DFT results

francium hafnium selenide Fr2HfSe3 (space group Cmcm) | r2SCAN+rVV10 | unit cell volume (Z = 4): 906.5 Å³
potassium sodium uranium iodide K2NaUI6 (space group Fm-3m) | SevenNet-0 (machine-learned potential) | unit cell volume: 1897 Å³ | number of formula units Z: 4
Sr4PtAg (space group C2/c) | r2SCAN meta-GGA | unit cell volume: 937.7 Å³ | number of atoms in the cell: 24
manganese copper sulfide Mn4CuS8 (space group F-43m) | r2SCAN meta-GGA (remark: not the ground state) | unit cell volume (Z = 4): 930.6 Å³
intermetallic Ti3NbAl8 (space group Cm) | MACE-MPA-0 (machine-learned potential) | unit cell volume (Z = 2): 380.2 Å³
PNO (space group I212121) | vdW-DF2 | unit cell volume: 155.0 Å³ | number of atoms in the cell: 12
intermetallic Zr8Au (space group I4/mmm) | r2SCAN meta-GGA | unit cell volume: 401.6 Å³ | number of atoms in the cell: 18
intermetallic VCu2 (space group Cmcm) | PET-OMat-S (machine-learned potential) | unit cell volume: 149.0 Å³ | number of formula units Z: 4
Li3Cm(BO3)2 (space group P21/c) | r2SCAN meta-GGA | unit cell volume: 513.6 Å³ | number of atoms in the cell: 48 | volume per atom: 10.70 Å³
In5SnBi2SbTe (space group P1) | r2SCAN meta-GGA | unit cell volume (Z = 1): 370.9 Å³ | volume per atom: 37.09 Å³
GeSnS2 (space group Amm2) | DFT-LDA | unit cell volume: 164.7 Å³ | number of formula units Z: 2 | volume per atom: 20.59 Å³
intermetallic Au2InBi (space group P-6m2) | HSEsol | unit cell volume (Z = 1): 92.94 Å³
intermetallic TiW (space group Fd-3m) | r2SCAN meta-GGA | unit cell volume (Z = 8): 257.9 Å³
intermetallic AuIn2Ga (space group R3m) | r2SCAN meta-GGA | unit cell volume (hexagonal axes): 280.9 Å³ | number of atoms in the cell: 12 | volume per atom: 23.41 Å³
intermetallic LaScNi4 (space group F-43m) | DFT (PBEsol) | unit cell volume (24 atoms): 348.2 Å³
BeHF (space group I212121) | r2SCAN meta-GGA | unit cell volume (Z = 4): 124.5 Å³
copper indium tin antimonide Cu4InSn2Sb (space group Pmm2) | HSE06 hybrid DFT | unit cell volume: 149.3 Å³ | number of atoms in the cell: 8
KBiGe2P4 (space group I-4) | DFT (PBE) | unit cell volume: 394.2 Å³ | number of formula units Z: 2
bismuth tantalum carbide BiTaC2 (space group R3m) | MACE-MPA-0+D3(BJ) (machine-learned potential) (remark: doubtful: it relaxed to a cell whose proportions differ from the given one's by over 8%) | unit cell volume (hexagonal axes): 205.4 Å³ | number of atoms in the cell: 12
SrAlInGe2O8 (space group P3) | DFT (PBEsol) | unit cell volume (13 atoms): 204.8 Å³
intermetallic HfCo3 (space group R-3m) | r2SCAN meta-GGA | unit cell volume (hexagonal axes, Z = 9): 462.0 Å³
alumotantite (aluminum orthotantalate) | DFT (PBEsol) | unit cell volume: 241.0 Å³ | number of formula units Z: 4
AuPSe2 (space group Pm) | rev-vdW-DF2 | unit cell volume (4 atoms): 98.27 Å³ | volume per atom: 24.57 Å³
strontium copper titanate (space group Im-3) | r2SCAN+U | unit cell volume (40 atoms): 411.2 Å³ | volume per atom: 10.28 Å³
Fe3Co4Ni16B6 (space group F-43m) | r2SCAN meta-GGA | unit cell volume: 1117 Å³ | number of formula units Z: 4
tantalum niobium oxide TaNbO5 (space group Pm) | PET-OMat-S (machine-learned potential) | unit cell volume (Z = 1): 100.0 Å³
L12 PdCu3 (space group Pm-3m) | PET-OMat-S (machine-learned potential) | unit cell volume (4 atoms): 51.07 Å³
ZrPd2Zn3 (space group P4mm) | MACE-MPA-0 (machine-learned potential) | unit cell volume: 95.65 Å³ | number of atoms in the cell: 6
potassium calcium bromide K2CaBr4 (space group I4/mmm) | TPSS | unit cell volume: 547.6 Å³ | number of atoms in the cell: 14 | volume per atom: 39.11 Å³
intermetallic LaAgInGa2 (space group Imm2) | r2SCAN+SOC | unit cell volume (Z = 2): 222.1 Å³
iron indium oxide FeInO4 (space group I41md) | CHGNet 0.3.0 (machine-learned potential) | unit cell volume: 288.5 Å³ | number of atoms in the cell: 24
lithium cadmium nitride LiCdN (space group P21/c) | SevenNet-l3i5+D3(BJ) (machine-learned potential) | unit cell volume: 161.0 Å³ | number of formula units Z: 4 | volume per atom: 13.41 Å³